Within r2SCAN0, PdZnC4N4 (space group #132) (at 3 GPa) is found to have a calculated smallest direct gap of 6.428 eV.
Within r2SCAN, V2Au (space group C2/m) (-2.4% uniaxial strain along [001]) is found to have a lowest optical phonon at the zone centre (negative if imaginary) of 98.91 cm⁻¹.
Within HSE06, ordered BeCdS0.5Te1.5 (space group #25) (remark: without LO-TO splitting) is found to have a top optical phonon of 499 cm-1.
Na3LaY2Se6 (space group C2/m) was studied in HSE06, where its calculated least direct gap equals 3.12 eV, its calculated band gap with spin-orbit coupling equals 2.62 eV and its calculated least direct gap with spin-orbit coupling equals 3.10 eV.
Within r2SCAN+rVV10 with HSE06 band edges, Cl on the O site in C2H10N2O6P2Zn2 (space group #14) (site 4e at 0.43 0.73 0.2) is found to have a unpaired electrons (charge +1) of 0.00, a unpaired electrons (charge 0) of 1 and a unpaired electrons (charge -1) of 0.00.
Within HSEsol, LiCuGe2Te3 (space group #8) is found to have a calculated least direct gap of 1.28 eV, a calculated band gap with spin-orbit coupling of 1.06 eV, a density of 6.03 g/cm³ and an energy above competing phases of 81 meV/atom.
Within r2SCAN, NbMnIr2 (space group #123) is found to have an interband ε2 (3 eV) of 32 and an interband ε2 (5 eV) of 11.
AlNb4Te4Se4 (space group #216) was studied in r2SCAN+rVV10, where its other spins edge below the valence band top equals 0.17 eV and its other spins edge above the conduction band bottom equals 0.12 eV.
PtSnO4 (space group #109) was studied in r2SCAN + SOC (remark: The undoped crystal's own electrons and holes change the coefficient by 10 μV/K or more up to 10¹⁸ per cm³ at 900 K, and the second set's often at heavier doping and lower temperature too. Those values hang on the gap, and on giving electrons and holes the same relaxation time. r2SCAN usually makes a gap too narrow. HSE06 gives these bands a gap of 2.63 eV), where its undoped Seebeck coefficient (900 K) equals -577 μV/K.
ScHf2Fe9 (space group R-3m) was studied in PBEsol, where its net moment equals 1.07 μB/atom.
amorphous 67.4HfO2-13.4La2O3-16.3SiO2-2.9Al2O3 (mol%) was studied in r2SCAN+rVV10 (remark: a learned potential made the glass), where its Cahill-Pohl minimum thermal conductivity at 300 K equals 0.83 W/(m K), its Cahill-Pohl minimum thermal conductivity at high temperature equals 0.91 W/(m K), its longitudinal speed of sound equals 4.52 km/s and its transverse speed of sound equals 2.34 km/s.
Within PBEsol, SrPt3Cu2 (space group #191) is found to have a net moment of 0.00 μB/atom.
CrPSe3 (space group #11) was studied in r2SCAN+rVV10, where its elastic constant (C46) equals 1.0 GPa.
Within r2SCAN, CuFeBi (space group #129) is found to have an elastic constant C13 of 55.03 GPa, an elastic constant C33 of 78.11 GPa, an elastic constant C44 of 40.13 GPa, a largest spin moment on one atom of 2.954 μB, an orbital moment of the most magnetic element of 0.098 μB and a Poisson's ratio (Hill average) of 0.304.
Within r2SCAN with HSE06 band edges, Fe on the Sn site in MgBeSn2P4 (space group #82) (site 2b at 0 0 0.5, in the growth that favours it most) is found to have a formation energy with Fermi level at valence band top (charge +2) of 2.98 eV, a formation energy with Fermi level at valence band top (charge +1) of 2.11 eV, a formation energy with Fermi level at valence band top (charge 0) of 2.39 eV, a formation energy with Fermi level at valence band top (charge -1) of 3.02 eV, a formation energy with Fermi level at valence band top (charge -2) of 4.57 eV and a formation energy with Fermi level at valence band top (charge -3) of 7.10 eV.
Within HSE06, Cd2TeS (space group R3m) is found to have a calculated band gap of 0.88 eV.
Within r2SCAN+U, Cs4NpO5 (space group #79) is found to have a net moment of 0.00 μB/atom.
Within r2SCAN, TlCuSc2S4 (space group Cmcm) is found to have an electrons per atom (filled shells, Tl 6s) of 1.9, a band centre from the valence band top (filled shells, Tl 6s) of -4.58 eV, an electrons per atom (filled shells, Tl 6p) of 1.0, an electrons per atom (filled shells, Cu 3d) of 9.7, a band centre from the valence band top (filled shells, Cu 3d) of -2.53 eV and an electrons per atom (filled shells, Sc 3d) of 1.6.
TiFe2Ga (space group #123) was studied in PBEsol, where its density equals 8.015 g/cm³, its mean distance to the nearest neighbour equals 2.491 Å, its lattice constant a equals 3.992 Å, its lattice constant c equals 2.981 Å and its mean distance from the Ga site to its 8 nearest neighbours equals 2.491 Å.
TaNb4B6 (space group #65) was studied in r2SCAN, where its shear modulus equals 215 GPa, its Young's modulus equals 516 GPa, its Poisson ratio equals 0.20, its density equals 8.66 g/cm³, its hydrostatic bulk modulus equals 284 GPa and its universal anisotropy index equals 0.09.
Within r2SCAN, VNi5Cu2 (space group #139) (+2.4% biaxial strain in the (001) plane, other dimensions held) is found to have a mean distance to the nearest neighbour of 2.488 Å, a shortest distance from Ni to its first shell of neighbours of 2.476 Å and a longest distance from Ni to its first shell of neighbours of 2.575 Å.
C24H18N4O6PdS2 (space group P-1) was studied in r2SCAN+rVV10, where its electron mass (at 4° from a) equals 3.6 m_e and its electron mass (at 25° from b) equals 17 m_e.
Cu2ZrTe3 (space group #12) was studied in r2SCAN+rVV10, where its transmittance of daylight through a film 200 nm thick equals 0.00 %, its plasmonic quality −ε1/ε2 at 555 nm equals 0.00, its reflectance at 555 nm equals 41 % and its contrast of the reflectance between polarisations at 555 nm equals 5 points.
K3AcSb2O6 (space group #164) was studied in r2SCAN shifted to the HSE06 gap, where its refractive index at long wavelengths equals 1.83, its electronic permittivity equals 3.34, its refractive index at 589 nm equals 1.88, its birefringence at long wavelengths equals 0.068, its birefringence at 589 nm equals 0.086 and its Abbe number equals 22.
Within r2SCAN+rVV10, AgTa2S4 (space group #164) is found to have a permittivity at 633 nm (ε1) of 10 and a permittivity at 633 nm (ε2) of 3.1.
Mg2Ir2Ge (space group #15) was studied in r2SCAN, where its quadrupole coupling size (Ge) equals 76.8 MHz and its highest NQR line (Ge) equals 12.6 MHz.
TaMnNi4 (space group #216) was studied in r2SCAN, where its volume equals 12.1 Å³/atom.
Within r2SCAN, Cu3MnCr4O12 (space group #204) is found to have a largest atomic moment of 4.51 μB, a magnetisation of 0.00 T, a size of the spin polarisation at Fermi level of 0.00 % and a lead of parallel spins over the best other order of -60 meV per magnetic atom.
ordered WS1.5Se0.5 (space group #7) was studied in HSE06+D3, where its calculated smallest direct gap equals 2.201 eV.
Within HSE06, HgGeTeO6 (space group P312) is found to have a calculated least direct gap of 3.19 eV, a calculated band gap with spin-orbit coupling of 2.29 eV and a calculated least direct gap with spin-orbit coupling of 3.13 eV.
Ti5Mo2Rh (space group #55) was studied in r2SCAN, where its mean Bader charge (Ti) equals 1.06 e, its mean Bader charge (Mo) equals -1.53 e and its mean Bader charge (Rh) equals -2.21 e.
Within r2SCAN+rVV10 and r2SCAN, cesium silver bismuth bromide double perovskite is found to have a strongest infrared line of 149 cm-1, a strongest infrared line's intensity of 1000 km/mol, a total infrared intensity of 1255 km/mol and a highest polar longitudinal frequency of 183 cm-1.